Calculated properties

We ran DFT (PBEsol) on orthorhombic AsP2V3 (#63) and found that its volume of the conventional unit cell is 326.2 Å³ and its number of formula units Z is 4.